Ba$_{2}$Mg$_{2}$SeS$_{3}$ in Pmm2, uniaxial strain ∥ [001]: +2% / r²SCAN / computed band-gap energy 2.52 eV
Ho$_{3}$CuGeS$_{7}$ in P6$_{3}$ / HSE (remark: 4f levels left out) / computed minimum direct energy gap 2.77 eV
MgCu$_{2}$Ag in P3 / r²SCAN / volume per atom 14.9 Å³/atom
Sr$_{2}$NiPdAl$_{4}$ in Amm2 / r²SCAN / closest Ni–Al contact distance 2.44 Å / closest Pd–Al contact distance 2.58 Å / closest Sr–Ni contact distance 3.02 Å / closest Sr–Pd contact distance 3.06 Å
Ta$_{2}$NiPd$_{9}$ in P4/mmm / r²SCAN / computed band gap including spin-orbit coupling 0.00 eV
SrAu2Al2 in P4/nmm / r²SCAN / bulk resistivity at room temperature 24.0 micro-ohm cm
Ti$_{3}$GaO in Cmcm / MACE-MPA-0 (machine-learned potential) / arithmetic mean of the Voigt and Reuss shear moduli 73.40 GPa / modulus of elasticity (Hill average) 191.7 GPa / Poisson's ratio from the Hill-averaged bulk and shear moduli 0.306 / longitudinal sound speed in the polycrystalline material 6.838 km s⁻¹ / isotropic aggregate V$_{S}$ 3.617 km s⁻¹ / Debye temperature Θ$_{D}$ from the average sound velocity 504.6 K
BaFe(AsO4)2 in C2 / r2SCAN+U / zz component of the As electric-field-gradient tensor in its principal axis system 6.79 ×10²¹ V/m² / EFG asymmetry parameter η at the As site 0.41 / magnitude of e²qQ/h at the As site 51.1 MHz / highest As NQR frequency 26.3 MHz
moncheite (platinum ditelluride), cobalt dissolved at low concentration / r2SCAN+rVV10 (remark: it replaces Pt) / dissolution enthalpy under solute-saturated conditions 0.00 eV / ΔV -4.3 Å³ per solute atom
Sr$_{4}$Cu in Pm$\bar{3}$m / r²SCAN / imaginary part of the interband dielectric function at 0.5 eV 33 / imaginary part of the interband dielectric function at 0.75 eV 28 / imaginary part of the interband dielectric function at 1 eV 22 / imaginary part of the interband dielectric function at 1.25 eV 18 / imaginary part of the interband dielectric function at 1.5 eV 15 / imaginary part of the interband dielectric function at 2 eV 6.4
PtSb on Si(111) / r²SCAN / specific interfacial energy -0.23 J/m^2
Na$_{3}$WO$_{3}$F$_{3}$ in R3, uniaxial strain ∥ [0001]: +1.2% / r²SCAN / minimum optical phonon frequency ω$_{min}$ at the Γ point (imaginary modes negative) 129.9 1/cm / mean electronic dielectric constant ε$_{∞}$ 2.383 / long-wavelength index of refraction (isotropic average) 1.544 / optical birefringence (extraordinary minus ordinary) -0.081
ScPtPdIn in F$\bar{4}$3m, -2.4% equibiaxial strain in (111) / mBEEF / volume per atom 16.8 Å³/atom
NbMo$_{7}$ in P4/mmm, vanadium replacing Mo (site 1 of 4), sublattice concentration 1/28 / r²SCAN / a-axis lattice constant 4.469 Å / lattice constant c 6.326 Å / average bond length at the dopant site (8 nearest neighbors) 2.717 Å / volumetric strain based on volume per atom -0.522 %
Tl$_{2}$AgCrI$_{6}$ in R3 / r2SCAN+U+rVV10 / number of electrons in occupied 6s states per Tl atom 2.0 / DOS-weighted average of E − E$_{VBM}$ over occupied Tl 6s states -4.24 eV / number of electrons in occupied 6p states per Tl atom 1.0 / number of electrons in occupied 4d states per Ag atom 9.9 / DOS-weighted average of E − E$_{VBM}$ over occupied Ag 4d states -3.40 eV / number of electrons in occupied 3d states per Cr atom 4.7
V$_{2}$Mn$_{3}$Ge$_{2}$ in R3m / r²SCAN / reflectance at 450 nm 48 % / reflectance at 550 nm 53 % / reflectance at 633 nm 51 % / reflectance at 650 nm 50 %
Zr$_{8}$N$_{7}$ in C2/m / r²SCAN / L* 87 / a* -1 / CIELAB b* 8 / metric chroma C*$_{ab}$ 8
Cs$_{2}$KPdF$_{6}$ in I4/mmm / r²SCAN / net spin moment 0.00 μB/atom
C$_{9}$H$_{14}$Br$_{5}$Cu$_{2}$N in P$\bar{1}$ / r2SCAN+rVV10 / electron effective mass along a direction 4° from [1$\bar{1}$$\bar{1}$] 7.0 m_0 / electron effective mass along a direction 19° from [101] 37 m_0
MgCd$_{3}$SSe$_{3}$ in Cm, (010) facet, 8.5 Å thin film / HSE / avg. NN distance r$_{NN}$ 2.525 Å / height difference between the highest and lowest nuclei in the film 6.992 Å / min. internuclear distance 2.375 Å
orthorhombic barium orthosilicate, O-site vacancy (VO), Wyckoff position 4c at (0.49, 0.25, 0.58) / r2SCAN with HSE06 band edges (remark: further charges may be stable; From another starting structure this defect rearranged the whole cell, so a lower form exists, its energies are upper limits, and its levels may be wrong) / ZPL (h⁺ capture at q = 0) 3.26 eV / reorganization energy for hole capture by the q = 0 defect 1.22 eV / average phonon energy ⟨ħω⟩ for hole trapping at a defect of charge 0 64 meV / lower limit on the Huang–Rhys factor for hole capture by a center of charge 0 19.0 / classical energy barrier for hole capture by multiphonon emission at charge 0 0.85 eV / PL peak position for radiative hole capture by the 0 charge state 2.04 eV
Rb2CoFeS4 in Fddd / HSE / computed minimum direct energy gap 1.83 eV
uranyl metaborate in C2/c / r2SCAN+rVV10 / CBM effective mass 29.00 m_0
SrHf$_{2}$Pt$_{2}$ in I4/mmm / GGA-PBEsol / minimum optical phonon frequency ω$_{min}$ at the Γ point (imaginary modes negative) 100.9 1/cm / phonon-induced electrical resistivity parallel to the basal plane at 300 K 17.78 micro-ohm cm / phonon-limited resistivity along the c axis at 300 K 31.30 micro-ohm cm / λ 0.219 / electron mean free path at 300 K 10.44 nm
CrFe3Ni6 in P21/m / r²SCAN / volume per atom 11.2 Å³/atom
Ti$_{3}$O$_{3}$N$_{2}$ in Cm / r²SCAN / single-crystal elastic constant C46 0.7 GPa
Mo$_{2}$Os$_{2}$N in R$\bar{3}$m / Meep, on r2SCAN / polarization extinction ratio (PER) of the wire grid at 365 nm 45.8 dB / wire-grid transmittance T at λ = 365 nm 63 %
NbIrIn in P$\bar{6}$2m / HSE / electronic density of states near the Fermi level (within about 0.2 eV) 0.310 states/eV per atom
Rh$_{2}$HfIn in I4/mmm / r²SCAN / modulus of elasticity in shear 82.3 GPa / E 216 GPa / Poisson's coefficient ν 0.31 / density 12.5 g/cm^3 / bulk modulus (K) 191 GPa / universal elastic anisotropy index 0.53
BaSrReN3 in P63/mmc / r²SCAN / zz component of the Ba electric-field-gradient tensor in its principal axis system 4.32 ×10²¹ V/m² / EFG asymmetry parameter η at the Ba site 0.00 / magnitude of e²qQ/h at the Ba site 24.6 MHz / highest Ba NQR frequency 12.3 MHz / zz component of the Sr electric-field-gradient tensor in its principal axis system -9.88 ×10²¹ V/m² / EFG asymmetry parameter η at the Sr site 0.00
NaAu(CN3S2)2·3H2O in P-1 / r2SCAN+rVV10 / distance to the convex hull 243 meV per atom / atomization energy per atom 3.98 eV atom⁻¹ / density 2.82 g/cm^3 / heat of formation with spin-orbit effects included -0.326 eV atom⁻¹
AuScTe$_{2}$ in P$\bar{4}$2$_{1}$m / r2SCAN+rVV10 and r2SCAN / average longitudinal optical (LO) phonon energy 22 meV